Computed values

DFT-r2SCAN gives cesium metatitanate (Cs2TiO3) [Cmcm] a volume of 23 Å3/atom.
DFT-r2SCAN predicts that Hg2S5SeZn4 [P3m1] has a calculated direct gap E_g,dir of 0.373 eV.
DFT-r2SCAN predicts that rock salt terbium nitride has a ⟨V_Bader⟩(Tb) of 14.5 Å3 and a ⟨V_Bader⟩(N) of 15.4 Å3.
r2SCAN+rVV10 with HSE06 band edges gives F(Se) in SeTeZn2 [P-4m2] (at the defect's most favorable μ limit) a ΔH_f (E_F = E_VBM + E_g/2) of 1.33 eV.